First-principles data

[HSE06] LiBa2AlS4 (space group P21/m): calculated bandgap = 3.18 eV
[HSE06] Tl3Pb2NpS6 (space group C2/m): calculated bandgap = 1.26 eV